Simulation summary

α-BrHfN / r2SCAN+rVV10 / bulk over shear modulus: 1.39 / longitudinal sound speed: 3.53 km/s / transverse sound speed: 2.14 km/s / mean sound speed: 2.36 km/s / Debye temperature: 255 K / minimum lattice thermal conductivity: 0.57 W/(m K)
IrLuSi (space group Pnma) / r2SCAN with spin–orbit coupling (remark: The undoped crystal's own electrons and holes change the coefficient by 10 μV/K or more up to 10²¹ per cm³ at 300 K, up to 10²¹ at 600 K and up to 10²¹ at 900 K, and the second set's often at heavier doping and lower temperature too. Those values, of which some even have their sign reversed, hang on the overlap, and on giving electrons and holes the same relaxation time. HSE06 gives these bands no gap) / undoped Seebeck coefficient (c, 300 K): 14 μV/K / undoped Seebeck coefficient (c, 600 K): 20 μV/K / undoped Seebeck coefficient (c, 900 K): 21 μV/K
ZrC contact on 3C-SiC(001) / r²SCAN / interface energy: 2.76 J/m²
Cd2S3TeZn2 (space group C2) / strained cells' levels (r2SCAN, without spin-orbit coupling) / holes' deformation potential: 1.9 eV
ClKO3 (space group P-6) / r²SCAN / net moment: 0.00 μB per atom
AuHfIrSc (space group P4mm), 193Ir Mössbauer effect / r²SCAN / isomer shift against Ir metal (Ir): 1.31 mm/s
K2Np3VO12 (space group C2/m) / r²SCAN / site moments (V): 0.72 μB
GaMg6Zn5 (space group Cmmm) / r²SCAN / absorption of a small sphere in water (400 to 700 nm): 9.1 μm²/μm³ / absorption of a small sphere in water (700 to 1350 nm): 0.82 μm²/μm³
KAl3(SO4)2(OH)6 (space group R-3m) / GW (G₀W₀@r2SCAN) / computed band gap: 9.68 eV
AgCs2H3 (space group C2/c) / r²SCAN / electron mass (along b): 0.57 m_e / electron mass (at 13° from a): 0.61 m_e / electron mass (at 13° from the normal to the ab plane): 0.97 m_e
YSi2(10-11) (P6/mmm) covered by CoSn2(100) (I4/mcm) / r2SCAN+rVV10 / work of separation: 1.35 J/m² / shortest distance across: 2.32 Å / contact potential: 0.319 eV
AgAl2Cu (space group Cmcm) / r²SCAN / nearest neighbours (Cu–Al): 2.56 Å / nearest neighbours (Ag–Al): 2.76 Å
F6KLiTi (space group P312) / r²SCAN / field gradient Vzz (F): 4.38 ×10²¹ V/m² / field gradient's asymmetry (F): 0.02
C10H6Br2AgI4N2 (space group P-1), same cell size and shape as C10H6Br2CuI4N2 / rVV10 (remark: doubtful: a missing or small moment may come from starting with too little spin, or none) / density of states within about 0.4 eV of the Fermi level: 0.119 states/eV per atom
Ba4O12Ru3Ti (space group R-3m) / r²SCAN / shear modulus: 57.9 GPa / Young's modulus: 152 GPa / Poisson ratio: 0.31 / density: 6.71 g/cm³ / hydrostatic bulk modulus: 133 GPa / universal anisotropy index: 0.86
Cl3MnNa (space group R-3) / r2SCAN+U / net moment: 0.00 μB per atom